Simulation summary

According to PET-MAD-S 1.6 (machine-learned potential), SnSi5P8 in Pm, #6 (remark: doubtful: the cells may differ in a second way, such as a distortion that only some of them made, so their differences needn't come from the stated change) has a volume of the unit cell (14 atoms) of 318.8 Å³.
According to DFT-PBEsol, KMnO2 in Cmcm has a volume of the unit cell of 279.7 Å³ and a number of formula units Z of 4.